Calculated properties

SnHf2SiO8 (C2/m) by r2SCAN -> mean distance from the Hf site to its 6 nearest neighbours 2.072 Å
Li₂MgHfSe₄ (#10) by r2SCAN -> mean distance from the Hf site to its 6 nearest neighbours 2.681 Å